- CeNiP in #194: r²SCAN elastic shear modulus 63.6 GPa, Young's modulus of elasticity 159 GPa, Poisson's ratio 0.25, density 7.08 g/cm^3, bulk modulus 106 GPa, A$_U$ 0.02
- YTeH in #12: r²SCAN+rVV10 ΔE$_f$ -0.62 eV/atom
- Ba$_3$Hf$_2$PbO$_9$ in #164: GGA-PBEsol lowest ω$_{opt}$(Γ) (< 0 if imaginary) 49.08 1/cm, average high-frequency dielectric constant 5.001, long-wavelength index of refraction (isotropic average) 2.236, birefringence n$_∥$ − n$_⊥$ relative to the optic axis -0.003
- scheelite LuNbO4 in I41/a, holes: r²SCAN with spin–orbit coupling peak τ-scaled power factor σS²/τ at room temperature 20 ×10¹⁰ W/(m K² s), peak τ-scaled power factor σS²/τ at 600 K 32 ×10¹⁰ W/(m K² s), peak τ-scaled power factor σS²/τ at 900 K 32 ×10¹⁰ W/(m K² s)
- NH6AsO4 in I-42d: r²SCAN band gap pressure coefficient 73.9 meV/GPa, calculated change in band gap per unit volumetric strain -2.10 eV, calculated volume deformation potential of the minimum direct band gap -2.29 eV, bulk modulus 28.4 GPa
- K$_3$Sc$_3$TeSe$_5$ in #8: r²SCAN+D3(BJ)-ATM average high-frequency dielectric constant 5.999, long-wavelength index of refraction (isotropic average) 2.449
- B8 AlP, Si atom occupying a P lattice site, 2.78% Si-doped: HISS near-Fermi-level density of states (DOS, window half-width ≈ 0.4 eV) 0.124 states/eV per atom
- KGe$_2$Cl$_5$ in #140: r²SCAN+rVV10 shifted to the HSE06 gap long-wavelength refractive index 2.01, optical permittivity ε$_{opt}$ 4.04, 589 nm refractive index 2.09, long-wavelength birefringence 0.047, birefringence at 589 nm 0.081, reciprocal dispersive power 17
- Hf2GeSb in P63/mmc: r²SCAN real permittivity ε′ at 633 nm 14, ε$_2$ at 633 nm 18
- HfRh$_3$Zn$_2$ in #164: r²SCAN ΔE$_f$ -0.77 eV/atom
- K$_4$OsO$_6$ in #167: HSE calculated minimum direct band gap 2.81 eV, calculated band gap with SOC 2.62 eV, calculated E$_g$^dir (with SOC) 2.66 eV
- Sr$_3$Cu$_2$Fe$_2$O$_5$S$_2$ in #139, (101)-oriented surface, terminated by a half-occupied layer of Sr, with O beneath: r²SCAN vertical relaxation of surface strontium (negative towards the centre of the slab) -0.33 Å